Calculated properties

Crystal  Space group  Theory  B_0 [GPa]
SrAlSi₅O₂N₇  P1  DFT-r2SCAN  152